DFT results

According to DFT-r2SCAN, Ti₇Re(CO₃)₁₆ [P1̄, triclinic] (remark: the magnetic order is undecided) has a net magnetisation of 3.00 μB per formula unit.
According to DFT-HSE06, Ba₁₄Er₅NbO₂₄ [R3̄, rhombohedral] (remark: 4f moments left out) has a net magnetisation of 0.00 μB per formula unit.
According to DFT-PBE, BiFeO₃ [R3m, rhombohedral] (remark: other calculations of this phase find no net moment) has a net magnetisation of 3.28 μB per formula unit.
According to r2SCAN+rVV10, Mn₃Pt₁₂Cu [P4/mmm, tetragonal] (remark: another spin order may be lower) has a net magnetisation of 13.32 μB per formula unit.
According to DFT-r2SCAN, PrBi2O4I [P4/mmm] (remark: other calculations of this phase find no net moment) has a net magnetisation of 1.96 μB per formula unit.
According to DFT-r2SCAN, Sr₂BiO₄ [Pbam, orthorhombic] has a net magnetisation of 0.00 μB per formula unit.
At the DFT-r2SCAN level, Si₄O₇Te [P3̄, trigonal] shows a net magnetisation of 0.00 μB per formula unit.
According to DFT-HSE06, MgMn₂Hg₂Te₅ [Cm, monoclinic] (remark: another spin order may be lower) has a net magnetisation of 10.0 μB per formula unit.
At the r2SCAN+rVV10 level, YMnBr [P-3m1] shows a net magnetisation of 0.00 μB per formula unit.
According to DFT-r2SCAN, Sr₂EuReO₆ [C2/m, monoclinic] has a net magnetisation of 8.0 μB per formula unit.
At the DFT-r2SCAN level, LaNiB [C2/m, monoclinic] shows a net magnetisation of 0.00 μB per formula unit.
According to DFT-r2SCAN, CuAl₂Si₄O₁₂ [C2, monoclinic] (remark: the magnetic order is undecided) has a net magnetisation of 0.00 μB per formula unit.